First-principles data

## BaCa3Pt (space group P-1, No. 2)
r2SCAN+rVV10 results
calculated electronic band gap: 0.00 eV

## ScNi4In (space group Cmmm, No. 65)
HSE06 results
calculated electronic band gap: 0.00 eV

## YSc2Sb3, (100) film, about 8 Å thick ({110} on the underlying cubic axes), with Lu for the outermost Y
HSE06 results
calculated electronic band gap: 0.00 eV

## Sn2TeSe6 (space group P-31m)
GW (G0W0@HSE06) results
calculated electronic band gap: 0.90 eV

## In2AlGa5P6Bi2 (space group Pm, No. 6)
r2SCAN results
calculated electronic band gap: 0.00 eV

## LiZn2ScSe4 (space group I-42m, No. 121), at 1.5 GPa
PBEsol0 results
calculated electronic band gap: 3.94 eV

## BaFe(CO3)2 (space group P-1, No. 2)
r2SCAN+U results
calculated electronic band gap: 3.24 eV

## LiAuCl4 (lithium tetrachloroaurate(III)) (space group C2/c, No. 15)
HSE06 results
calculated electronic band gap: 2.60 eV